[r²SCAN+rVV10] KPrS₂ (R3̄m), at 300 K: intragranular κ_lat along the a axis (grain size 100 nm) = 4.0 W m⁻¹ K⁻¹, lattice thermal conductivity κL of an individual 100 nm crystallite along the b axis = 4.0 W m⁻¹ K⁻¹, c-axis lattice thermal conductivity of a single 100 nm grain = 1.5 W m⁻¹ K⁻¹
[r²SCAN+rVV10] Ca5MgTe6 (C2/m), at 300 K: intragranular κ_lat along the a axis (grain size 100 nm) = 2.8 W m⁻¹ K⁻¹, lattice thermal conductivity κL of an individual 100 nm crystallite along the b axis = 2.4 W m⁻¹ K⁻¹, c-axis lattice thermal conductivity of a single 100 nm grain = 2.8 W m⁻¹ K⁻¹
[r2SCAN] ZnGaAlO₄ (Imma), at 600 K: intragranular κ_lat along the a axis (grain size 100 nm) = 7.2 W m⁻¹ K⁻¹, lattice thermal conductivity κL of an individual 100 nm crystallite along the b axis = 6.5 W m⁻¹ K⁻¹, c-axis lattice thermal conductivity of a single 100 nm grain = 5.9 W m⁻¹ K⁻¹
[r2SCAN] YSbF₈ (P2₁/m), at 300 K: intragranular κ_lat along the a axis (grain size 100 nm) = 0.93 W m⁻¹ K⁻¹, lattice thermal conductivity κL of an individual 100 nm crystallite along the b axis = 1.7 W m⁻¹ K⁻¹, c-axis lattice thermal conductivity of a single 100 nm grain = 1.1 W m⁻¹ K⁻¹